Crystal & Theory & Interface spacing [Å] \\
\hline
Co(0001)/corundum-type In2O3(01−12) & r2SCAN+rVV10 & 1.43 \\